- Zr2HfMoC4 (P2/m): PBEsol volume of the unit cell (8 atoms) 94.56 Å³, volume per atom 11.82 Å³
- ZrHf3Si3Ge (Pm): PET-OMat-S (machine-learned potential) volume of the unit cell (8 atoms) 140.7 Å³
- orthorhombic LaMn₄C (Amm2): PBE volume of the unit cell 337.0 Å³, number of formula units Z 4
- Hf2NbMn3 (R-3m): PBEsol volume of the unit cell (hexagonal axes) 270.5 Å³, number of formula units Z 3, volume per atom 15.03 Å³
- Cs2Pt2In (R-3m): r2SCAN+rVV10 volume of the unit cell (hexagonal axes) 636.6 Å³, number of formula units Z 3, volume per atom 42.44 Å³
- tetragonal AgPd₂F₆ (P4₂/mnm): r2SCAN volume of the unit cell 256.3 Å³, number of formula units Z 2, volume per atom 14.24 Å³
- rhombohedral Zr₃BN (R32): SevenNet-0 (machine-learned potential) volume of the unit cell (hexagonal axes, 30 atoms) 469.2 Å³
- Sc6As5Te (C2/m): r2SCAN volume of the unit cell (Z = 2) 510.7 Å³